compound  symmetry  functional  result
LiSrCuGeSe4  I-4  HSEsol  total magnetic moment 0.00 μB/formula unit
CsSbO2  Pbcm, no. 57  r2SCAN  net magnetic moment 0.00 μB/formula unit
Ba2PdSi  R3m  r2SCAN+rVV10  total spin moment 0.00 μB/formula unit
Na2WCl6  P21/c  r2SCAN+U+rVV10  net moment per formula unit 0.00 μB
Y2BP7O22  R3c  r2SCAN  total magnetization per formula unit 0.00 μ_B
Rb2VNCl5  I4/mmm, no. 139  r2SCAN+rVV10  magnetic moment per formula unit 0.00 μB
ZrVC2  R-3m  r2SCAN  net magnetisation 0.00 μB per formula unit
Mg4TeSe3  I-42m, no. 121  r2SCAN+rVV10  total spin moment per formula unit 0.00 μB